Task: estimate the HSE06 result for MoCaLiF6 (space group No. 102).
Answer: maximum absolute local magnetic moment on Mo (atomic-sphere integration) 1.76 μ_B

Task: estimate the HSE06 result for Fe3CuLi3O8 (space group No. 166).
Answer: maximum absolute local magnetic moment on Fe (atomic-sphere integration) 4.00 μ_B, maximum absolute local magnetic moment on Cu (atomic-sphere integration) 0.82 μ_B and maximum absolute local magnetic moment on O (atomic-sphere integration) 0.34 μ_B

Task: estimate the HSE06 result for VSnZnF6 (space group No. 163).
Answer: maximum absolute local magnetic moment on V (atomic-sphere integration) 2.29 μ_B

Task: estimate the HSE06 result for CuLi2F6 (space group No. 58).
Answer: maximum absolute local magnetic moment on Cu (atomic-sphere integration) 0.58 μ_B and maximum absolute local magnetic moment on F (atomic-sphere integration) 0.13 μ_B

Task: estimate the HSE06 result for NiFrI3 (space group No. 194).
Answer: maximum absolute local magnetic moment on Ni (atomic-sphere integration) 1.56 μ_B

Q: What does HSE06 give for osmium heptafluoride (space group No. 2)?
A: The maximum absolute local magnetic moment on Os (atomic-sphere integration) is 0.45 μ_B.

Task: estimate the HSE06 result for GaZnNa2F8 (space group No. 65).
Answer: maximum absolute local magnetic moment on Zn (atomic-sphere integration) 0.32 μ_B and maximum absolute local magnetic moment on F (atomic-sphere integration) 0.21 μ_B

Q: What does HSE06 give for MnCaTl2Br6 (space group No. 148)?
A: The maximum absolute local magnetic moment on Mn (atomic-sphere integration) is 4.55 μ_B.